First-principles data

amorphous Si60Al25B15 oxynitride with 42% N by r²SCAN+rVV10 (remark: a learned potential made the glass) -> dens. 2.703 g/cc, Young's modulus 134.554 GPa, average coordination number of the cations 3.883, average nearest-neighbor bond length 1.693 Å, energy of formation from the elements -2.081 eV per atom